crystal, symmetry, theory, result
NaBiCrMoO8, I-4, r²SCAN, EFG asymmetry (Cr) 0.00; abs(C_Q) for Cr 13.5 MHz; highest NQR transition frequency for Cr 6.75 MHz; Mo-site V_zz 3.97 ×10²¹ V/m²; EFG asymmetry (Mo) 0.00; abs(C_Q) for Mo 2.11 MHz
CaAg4In2Ga, R-3m, r²SCAN, EFG asymmetry (Ga) 0.00; abs(C_Q) for Ga 4.15 MHz; highest NQR transition frequency for Ga 2.07 MHz
ordered Mg0.75Zn0.25Te, P-43m, r2SCAN+rVV10, EFG asymmetry (Te) 0.00
KPt6AgB2 (potassium platinum silver boride), P6/mmm, r²SCAN, EFG asymmetry (B) 0.00